{"formula": "BaCuAgAs2", "sg": "I-4m2", "xc": "DFT (r2SCAN)", "400–700 nm absorption cross section per volume of a sphere in water in the small-particle limit [μm²/μm³]": 17, "700–1350 nm absorption cross section per volume of a sphere in water in the small-particle limit [μm²/μm³]": 4.1}
{"formula": "Cu (111)/KCl (110) interface", "xc": "r2SCAN+rVV10", "equilibrium interfacial distance d0 [Å]": 2.69}
{"formula": "V2CoGe", "sg": "P21/m", "xc": "r2SCAN with spin–orbit coupling", "m_orb(Co) for M ∥ b [Bohr magnetons]": 0.054}
{"formula": "orthorhombic Ni5Rh2Zn", "sg": "Fmmm, No. 69", "xc": "DFT (r2SCAN)", "calculated bandgap energy [eV]": 0.00}
{"formula": "monoclinic SrMn4O8", "sg": "C2/m, No. 12", "xc": "r2SCAN+U and HSE06", "frequency of the most intense IR-active phonon [cm⁻¹]": 415, "intensity of the strongest IR band [km/mol]": 3190, "sum of infrared (IR) band intensities [km/mol]": 10477, "highest polar LO phonon frequency [cm⁻¹]": 717}
{"formula": "rhombohedral In3Se4", "sg": "R-3m, No. 166", "xc": "r2SCAN+rVV10", "modulus of rigidity [GPa]": 20, "Young's modulus [GPa]": 52}
{"formula": "tetragonal Fe2Ni9Ag", "sg": "P4/mmm, No. 123", "xc": "r2SCAN with spin–orbit coupling", "total spin magnetisation (μ₀M_spin) [T]": 1.06}
{"formula": "SrCa3S4", "sg": "P4/mmm", "case": "+0.75% uniaxial strain along [110]", "xc": "DFT (r2SCAN)", "lowest zone-centre optic mode frequency (negative when imaginary) [cm⁻¹]": 75.22, "relative permittivity εr (electronic contribution, averaged over directions)": 4.493, "static refractive index n(0) averaged over directions": 2.120}